DFT results

* CaZnAs (C2/m): r2SCAN electron mass (along b) 0.26 m_e, electron mass (at 8° from a) 0.31 m_e, electron mass (at 8° from the normal to the ab plane) 2.5 m_e
* KCdVCl6 (Cc): r2SCAN+U+rVV10 electron mass (along b) 14 m_e, electron mass (along a) 38 m_e
* C16H23N3O5 (P1): r2SCAN+rVV10 electron mass (at 5° from the normal to the bc plane) 2.9 m_e, electron mass (at 2° from b) 9.8 m_e
* La2MnAlS6 (P2_1/c): r2SCAN electron mass (at 14° from [10−1]) 4.1 m_e, electron mass (at 22° from [101]) 8.1 m_e, electron mass (along b) 10 m_e
* B2TeO6 (P2_1/c): r2SCAN electron mass (at 3° from a) 0.65 m_e, electron mass (along b) 2.2 m_e, electron mass (at 3° from the normal to the ab plane) 4.6 m_e
* Cu2CdSiTe2Se2 (Fmm2): r2SCAN+rVV10 electron mass (along a) 0.14 m_e, electron mass (along c) 0.16 m_e, electron mass (along b) 0.16 m_e
* K2SrBr2Cl2 (C2/m): r2SCAN+rVV10 electron mass (at 9° from [101]) 0.38 m_e, electron mass (along b) 0.39 m_e, electron mass (at 13° from [10−1]) 0.43 m_e
* BiCu2InSe4 (I-42m): r2SCAN+rVV10 electron mass (in the ab plane) 0.47 m_e, electron mass (along c) 3.4 m_e